Calculated properties

Gd2H2I3Cl in P3m1 / r2SCAN+rVV10 / mean atoms-in-molecules (AIM) charge on Gd: 1.86 e / mean atoms-in-molecules (AIM) charge on H: -0.62 e / mean atoms-in-molecules (AIM) charge on I: -0.59 e / mean atoms-in-molecules (AIM) charge on Cl: -0.73 e
Cd4STe3 in R3m / PET-OMAD-S (machine-learned potential) (remark: without LO-TO splitting) / highest Γ-point phonon frequency: 263 cm-1
cubic Mg₃InN in #221 / the RPA on formation and cohesion (on r2SCAN's orbitals) (remark: from fcc In) / formation energy E_f at the RPA level: -0.39 eV per atom
γ-titanium aluminide in #123, point defect Fe_{Al}, 25% Fe / r2SCAN+rVV10 / spin polarization near the Fermi level: 16.85 % / total magnetic moment per cell: 1.232 Bohr magnetons / largest atomic spin magnetic moment: 2.543 Bohr magnetons
SrSnO3 in Imma, N on O's site, site 8g at 0.25 0.04 0.25 / HSE06 (remark: The perfect crystal gains by a distortion that a defect or a carrier set off in another calculation, so it is probably unstable at 0 K, and these numbers are for the undistorted form) / emission linewidth at room temperature for hole capture by the -1 charge state: 0.64 eV
orthorhombic In₂TeS in #31, +2% uniaxial strain along [001], other dimensions held / r2SCAN / lowest q = 0 optical phonon frequency ν_opt (minus sign if imaginary): 35.88 cm-1 / ε_∞ (isotropic average): 9.776 / n_avg (long-wavelength limit, mean over directions): 3.127
tetragonal Be₂TeS in #122 / r2SCAN / average self-force constant of Be: 119 N/m / average self-force constant of Te: 166 N/m / average self-force constant of S: 166 N/m
Cu2ZnSnS4 in P-42m, electrons / r2SCAN+SOC (remark: The undoped crystal's own electrons and holes change the coefficient by 10 μV/K or more up to 10¹⁸ per cm³ at 300 K, up to 10¹⁹ at 600 K and up to 10²⁰ at 900 K, and the second set's often at heavier doping and lower temperature too. Those values hang on the gap, and on giving electrons and holes the same relaxation time. r2SCAN usually makes a gap too narrow. HSE06 gives these bands a gap of 0.98 eV) / maximum S²σ/τ at room temperature: 2.9 ×10¹⁰ W/(m K² s) / maximum S²σ/τ at 600 K: 8.9 ×10¹⁰ W/(m K² s) / maximum S²σ/τ at 900 K: 16 ×10¹⁰ W/(m K² s)
GeNb9O9Cl20F in Cm / G₀W₀@r2SCAN (with r2SCAN's spin-orbit coupling added) / computed lowest direct G₀W₀ quasiparticle gap including SOC: 2.42 eV / computed energy of the minimum direct gap above E_g in G₀W₀ with SO coupling: 0.01 eV
NaCuPtO4 in C2/m / r2SCAN+U / energy above the convex hull: 24 meV/atom / mass per unit volume: 6.77 g cm⁻³ / formation energy E_f calculated with spin–orbit coupling (SOC): -1.000 eV per atom
monoclinic TiMo₂C₂ in #15 / r2SCAN / computed VBM–CBM gap: 0.00 eV
orthorhombic Fe₅Co in #65 / r2SCAN / local magnetic moment on Co: 1.92 Bohr magnetons
orthorhombic Cs₂Pd₃Se₄ in #69 / HSE06 / high-frequency relative permittivity: 6.38 / refractive index: 2.52 / double refraction: 0.488 / R (below E_g): 0.187 / α_e: 38.9 Å³ per formula unit
Ti4Fe3Ni in Pmmm / r2SCAN / μ_0M: 0.16 T / spin polarization P at the Fermi energy: 26 %
monoclinic Ba₂Al₂S₅ in #15, (100)-oriented surface, S termination above S and Ba / r2SCAN+rVV10 / surface energy γ: 0.52 J m-2
I4/mcm W5Si3(100) on P2/c ScTaO4(010) / r2SCAN+rVV10 / minimum interfacial distance: 1.99 Å / interfacial dipole energy: 0.191 eV